We ran GGA-PBEsol on Ba₂ThS₃ (P-3m1) (wavelength: 633, thickness: 200) and found that its absolute reflectance anisotropy between polarizations at 633 nm is 1 points.

When LiSrPo₃ (Cmcm) (wavelength: 633, thickness: 10) is calculated with GGA-PBEsol, the absolute reflectance anisotropy between polarizations at 633 nm is 52 points.